First-principles data

monoclinic Ta4RuCo2Se12 (No. 12)
functional: r2SCAN+rVV10
volume of the unit cell: 804.5 Å³
number of atoms in the cell: 38
volume per atom: 21.17 Å³

tetragonal PdCuZr4As6 (No. 121)
functional: DFT-PBEsol
unit cell volume (24 atoms): 434.7 Å³
volume per atom: 18.11 Å³

CuInS2 (C2/m)
functional: DFT-r2SCAN
cell volume (Z = 2): 182.2 Å³

tetragonal PdRb2H4 (No. 136)
functional: DFT-r2SCAN
unit cell volume: 294.7 Å³
number of formula units Z: 2
volume per atom: 21.05 Å³

BiTe (Fm-3m)
functional: DFT-r2SCAN
unit-cell volume (8 atoms): 270.7 Å³

hexagonal Ru2FeBa3O9 (No. 194)
functional: DFT-r2SCAN
volume of the conventional unit cell (30 atoms): 403.2 Å³

tetragonal Au3RhHf2 (No. 99)
functional: DFT-r2SCAN
unit cell volume (6 atoms): 106.6 Å³

tetragonal TiScS (No. 129)
functional: SOGGA11
unit-cell volume: 110.4 Å³
number of formula units Z: 2